Computed values

PBEsol run on L12 Pt3Ge in Pm-3m, no. 221 finished: volume = 15 Å³ per atom